Within r²SCAN+rVV10, InSbO4 (space group Cmmm) is found to have a unit cell volume (12 atoms) of 146.5 Å³ and a volume per atom of 12.21 Å³.
Within r2SCAN, Ba5Ru2O10 (space group P63/mmc) is found to have a conventional cell volume (34 atoms) of 552.2 Å³.
TiS3 (space group P21/m) was studied in PBE, where its volume of the unit cell equals 166.5 Å³ and its number of formula units Z equals 2.
Within r2SCAN, TaTiGe (space group P-62m) is found to have a unit cell volume of 146.3 Å³, a number of atoms in the cell of 9 and a volume per atom of 16.26 Å³.